First-principles data

According to r²SCAN, orthorhombic NdPdGa (space group Pnma) (remark: metallic, and in good metals electrons carry most of the heat) has a carrier thermal conductivity at 300 K according to the Wiedemann–Franz law of 10 W/m-K, a Pugh ratio (K/G) of 4.11, a P-wave velocity VP of 3.80 km s⁻¹, a transverse acoustic velocity of 1.63 km s⁻¹, an average sound speed v_avg of 1.84 km s⁻¹, a characteristic Debye temperature Θ of 199 K and a κL,min of 0.52 W/m-K.
At the r2SCAN+SOC level, electrons in BaS3 (space group P-421m) shows a S (600 K, doping 1e+18 cm⁻³) of -620 μV K⁻¹, a S (600 K, doping 1e+19 cm⁻³) of -423 μV K⁻¹, a S (600 K, doping 1e+20 cm⁻³) of -235 μV K⁻¹ and a S (600 K, doping 1e+21 cm⁻³) of -99 μV K⁻¹.
According to vdW-DF-C09, orthorhombic Ba3SSe2 (space group Immm) (+3% [001]/[100] shear strain) has a direction-averaged hole mass mh (harmonic mean) of 0.478 m_0.
At the r²SCAN level, monoclinic Na2Cu2ThS4 (space group C2/m) shows a mass density of 4.70 g/cm3, a decomposition energy (negative if stable) of 28 meV per atom and a crystal binding energy relative to isolated atoms of 4.41 eV atom⁻¹.
At the r²SCAN level, monoclinic PtSnP (space group P2_1/c) shows a reflectance (λ = 450 nm) of 52 %, a reflectance (λ = 550 nm) of 50 %, a reflectance (λ = 633 nm) of 48 % and a reflectance (λ = 650 nm) of 48 %.
According to r2SCAN+U, Mg2CoF6 (space group R3) (at 600 K) has a cubic anharmonic force as a percentage of the harmonic force at classical thermal displacements of 28, a four-phonon percentage of the total scattering rate of heat-carrying phonons of 10 and a percent of lattice heat conduction due to interband phonon tunneling of 20.
At the r²SCAN level, orthorhombic HfFeAl4 (space group Pmma) shows an average volume of hafnium atoms by Bader partitioning of 16.6 Å3, an average volume of iron atoms by Bader partitioning of 30.1 Å3 and an average volume of aluminum atoms by Bader partitioning of 11.8 Å3.
At the HSE06 level, orthorhombic KAgThS3 (space group Cmcm) shows a computed minimum vertical gap between the valence and conduction bands of 3.40 eV, a computed band gap including spin-orbit coupling of 3.33 eV and a computed minimum direct band gap with spin-orbit coupling of 3.39 eV.